First-principles data

compound, space group, theory, remark, result
Al2TiO5, Pnnm, HSE06, -, cell volume V 373.4 Å³; number of formula units Z 4; volume per atom 11.67 Å³
HfNb3S8, Cmmm, PBE, -, cell volume V (24 atoms) 504.5 Å³
Cs2F6KRh, Fm-3m, optB88-vdW, -, cell volume V (40 atoms) 741.7 Å³
Hf2ZrVN4, P4mm, HSE06, not the ground state; doubtful, cell volume V (Z = 1) 90.35 Å³
CsCuO, Cmcm, r²SCAN+rVV10, -, cell volume V (12 atoms) 302.3 Å³
BaO3Ta, Pm-3m, r2SCAN, -, cell volume V 68.71 Å³; number of formula units Z 1
EuGe6Pt2Sr, Amm2, PBEsol, -, cell volume V 398.8 Å³; number of formula units Z 2; volume per atom 19.94 Å³
AlB3As4, Imm2, PBE+D3(BJ), -, cell volume V 308.5 Å³; number of atoms in the cell 16
MgO5V2, Cmcm, HSE06, -, cell volume V 403.2 Å³; number of formula units Z 4; volume per atom 12.60 Å³
ordered Ba0.75Sr0.25O, Cmmm, SOGGA, -, cell volume V (16 atoms) 313.5 Å³; volume per atom 19.59 Å³
Cu2Sc2Ge4O13, P21/m, r2SCAN, -, cell volume V 526.3 Å³; number of formula units Z 2
LaNbGe, P4/nmm, PET-OMat-S (machine-learned potential), -, cell volume V (Z = 2) 143.9 Å³